We ran r2SCAN+U+rVV10 on Ti$_{2}$IBr$_{2}$Cl in No. 31 and found that its formation energy from the elements is -1.44 eV atom⁻¹.

We ran HSE06 + SOC on ZrGeTe in No. 129 and found that its intrinsic a-axis conductivity normalised by the relaxation time τ at 300 K is 370 ×10¹⁸ per Ω m s, its intrinsic a-axis conductivity normalised by the relaxation time τ at 600 K is 370 ×10¹⁸ per Ω m s, its intrinsic a-axis conductivity normalised by the relaxation time τ at 900 K is 360 ×10¹⁸ per Ω m s, its σ$_{c}$/τ (undoped, 300 K) is 31 ×10¹⁸ per Ω m s, its σ$_{c}$/τ (undoped, 600 K) is 31 ×10¹⁸ per Ω m s and its σ$_{c}$/τ (undoped, 900 K) is 31 ×10¹⁸ per Ω m s.

We ran r2SCAN+rVV10 with HSE06 band edges on the monoclinic Cu$_{2}$SiS$_{3}$ (010)/cubic CsH (110) interface and found that its E$_{v}$(Cu$_{2}$SiS$_{3}$) - E$_{v}$(CsH) is -0.66 eV and its E$_{c}$(Cu$_{2}$SiS$_{3}$) - E$_{c}$(CsH) is -1.37 eV.

We ran r2SCAN on LaRu$_{2}$Ga$_{2}$ intermetallic in No. 139 and found that its interband contribution to ε$_{2}$ at 0.5 eV is 38, its interband contribution to ε$_{2}$ at 0.75 eV is 48, its interband contribution to ε$_{2}$ at 1 eV is 32, its interband contribution to ε$_{2}$ at 1.25 eV is 32, its interband contribution to ε$_{2}$ at 1.5 eV is 20 and its interband contribution to ε$_{2}$ at 2 eV is 19.

We ran PBEsol on Ti$_{3}$Ru$_{2}$In$_{3}$ intermetallic in No. 189 and found that its lowest q = 0 optical phonon frequency ν$_{opt}$ (minus sign if imaginary) is 76.38 cm-1, its phonon resistivity ρ$_{ph}$ perpendicular to c at T = 300 K is 92.07 μΩ cm, its phonon-limited resistivity along the c axis at 300 K is 50.49 μΩ cm, its λ$_{ep}$ is 0.715 and its conduction-electron mean free path at 300 K is 2.578 nm.

When SrHgAl intermetallic in No. 44 is calculated with r2SCAN, the interband contribution to ε$_{2}$ at 3 eV is 12 and the interband contribution to ε$_{2}$ at 5 eV is 3.5.

We ran r2SCAN+U on Dy$_{2}$CoS$_{2}$O$_{14}$Te$_{2}$ in No. 2 and found that its m$_{h}$* (7° from a) is 6.6 m_0 and its hole mass 16° off [11$\bar{1}$] is 13 m_0.

When C12H15IO6 in P21 is calculated with r2SCAN+rVV10, the EFG V$_{zz}$ (I) is 112 ×10²¹ V/m², the η of the EFG at I is 0.13, the abs(C$_{Q}$) for I is 1857 MHz and the highest nuclear quadrupole resonance frequency of iodine is 555 MHz.

We ran r2SCAN on MgTiPdZn intermetallic in No. 216 and found that its density of states at the Fermi level is 0.59 per eV per atom.

We ran r2SCAN+rVV10 on a film of body-centered tetragonal In (101) on B2 YAg (111) and found that its work of separation per unit area is 2.25 J/m², its shortest interatomic distance across the interface is 3.02 Å and its interfacial contact potential is 1.34 eV.

We ran r2SCAN on LaNiAuAl$_{2}$ intermetallic in No. 129 and found that its color coordinate L* is 75, its a* is 3, its CIE 1976 b* coordinate is 0.00 and its C* is 3.

When a film of c-BN (110) on cubic Fe (110) is calculated with r2SCAN+rVV10 (remark: an idealized interface; this method failed its lab check), the inverse interfacial capacitance density including ionic relaxation is -1.5 m²/F and the ΔEOT in the static (relaxed-ion) limit is -0.5 Å.

We ran r2SCAN + SOC on valence-band holes in RbSn$_{2}$Br$_{5}$ (rubidium tin bromide) in No. 140 and found that its thermoelectric power at 300 K and a carrier density of 1e+18 cm⁻³ is 678 μV/K, its thermoelectric power at 300 K and a carrier density of 1e+19 cm⁻³ is 479 μV/K, its thermoelectric power at 300 K and a carrier density of 1e+20 cm⁻³ is 284 μV/K and its thermoelectric power at 300 K and a carrier density of 1e+21 cm⁻³ is 108 μV/K.

We ran HISS on the (110) face of YAg$_{2}$Al intermetallic in No. 225 (7.1 Å film) and found that its calculated bandgap is 0.00 eV.

When RbLaIn2Cl6 in R3 (+1.6% biaxial strain in the (10-10) plane, other dimensions held) is calculated with r2SCAN, the lowest q = 0 optical phonon frequency ν$_{opt}$ (minus sign if imaginary) is 30.05 cm-1, the mean electronic dielectric constant ε$_{∞}$ is 2.988 and the direction-averaged n(0) is 1.729.

When NaInTe$_{2}$O$_{6}$ in No. 61 (on the r2SCAN structure) is calculated with LC-ωPBE, the calculated direct gap E$_{g}$^dir is 9.53 eV.

We ran r2SCAN+rVV10 on a-As$_{23}$Sb$_{23}$Se$_{54}$ (remark: a learned potential made the glass; this method failed its lab check; its conductivities tend to be low) and found that its κ$_{AF}$(600 K) is 0.160 W/(m K).

When CuNiSe$_{4}$ (copper nickel selenide) in No. 12 is calculated with r2SCAN, the net magnetic moment μ is 0.00 μB per atom.

We ran r2SCAN on Sc$_{8}$SiAs$_{3}$Te$_{4}$ in No. 166 and found that its color coordinate L* is 66, its a* is 2, its CIE 1976 b* coordinate is 1 and its C* is 2.

We ran r2SCAN+U+rVV10 on CsBiMn2I8 in R-3 and found that its net magnetic moment μ is 0.00 μB per atom.

When HfZr$_{5}$P$_{6}$ (hafnium zirconium phosphide) in No. 12 is calculated with r2SCAN, the plasma frequency is 5.93 eV, the RMS Fermi velocity is 7.57 ×10⁵ m/s, the figure of merit ρ$_{0λ}$ is 11.2 ×10⁻¹⁶ Ω m², the minimum plasma frequency is 5.76 eV, the ħω_p (max) is 6.12 eV and the resistivity–mean free path product along the best axis is 10.6 ×10⁻¹⁶ Ω m².

When C$_{16}$H$_{12}$N$_{2}$S$_{4}$ in No. 2 is calculated with r2SCAN+rVV10, the formation energy from the elements is 0.02 eV atom⁻¹.

We ran r2SCAN on the (11$\bar{2}$0) face of MgTi$_{2}$C (magnesium titanium carbide) in No. 160 (6.1 Å film) and found that its work function Φ is 3.28 eV.

We ran r2SCAN+rVV10 on a film of bcc Li (110) on cubic VH$_{2}$ (110), lattice match 4 and found that its work of separation per unit area is 1.69 J/m², its shortest interatomic distance across the interface is 1.72 Å and its interfacial contact potential is -0.527 eV.

When Ba2Pd4CuGa3 in P-4m2 is calculated with r2SCAN, the real permittivity ε′ at 633 nm is -6.9 and the imaginary permittivity ε″ at 633 nm is 14.

When a lanthanum-site vacancy in layered perovskite lanthanum dititanate in No. 4 (site 2a at 0.23 0.59 0.4) is calculated with HSE06 (remark: further charges may be stable), the triple donor level (+3/+2) above E$_{v}$ is 0.79 eV, the triple donor level (+3/+2) below E$_{c}$ is 3.78 eV, the double donor level (+2/+1) above E$_{v}$ is 1.03 eV, the double donor level (+2/+1) below E$_{c}$ is 3.53 eV, the transition level (+1/-1) above E$_{v}$ is 1.15 eV and the transition level (+1/-1) below E$_{c}$ is 3.41 eV.

When In$_{2}$CrS$_{4}$ (indium chromium sulfide) in No. 74 (at 300 K) is calculated with r2SCAN, the lattice thermal conductivity along the a axis is 4.7 W/(m K), the κ$_{ph}$ ∥ b is 4.9 W/(m K) and the κ$_{lat}$ (c axis) is 3.8 W/(m K).

When GeV3OS4 in P-1 is calculated with r2SCAN+rVV10, the density is 4.18 g cm⁻³, the formation energy with respect to competing phases is 97 meV per atom, the cohesive energy (E$_{coh}$) is 5.04 eV atom⁻¹ and the density of states at the Fermi level is 0.20 per eV per atom.

We ran r2SCAN on tantalum monoarsenide in No. 109 (at 600 K) and found that its cubic-to-harmonic force ratio in percent at classical thermal displacements is 18, its % of heat-carrying phonon scattering from 4ph processes is 4 and its wave-like tunneling share of κ$_{L}$ in percent is 1.

We ran r2SCAN+rVV10 on CsCuCl6 in P-1 and found that its hole effective mass at 6° from the b axis is 2.1 m_0, its hole mass 14° off [10$\bar{1}$] is 3.8 m_0 and its m$_{h}$* (23° from a*) is 21 m_0.

When Ag$_{2}$Te$_{2}$S in No. 12 is calculated with r2SCAN+rVV10, the shear modulus of elasticity is 7.6 GPa, the elastic modulus (E) is 21.9 GPa, the Poisson ratio is 0.43, the density is 6.25 g cm⁻³, the bulk modulus of elasticity is 51.6 GPa and the universal elastic anisotropy index is 2.4.

When Hf$_{4}$GeC$_{3}$ in No. 194 is calculated with r2SCAN, the occupied C 2p band centre relative to E$_{F}$ is -3.55 eV.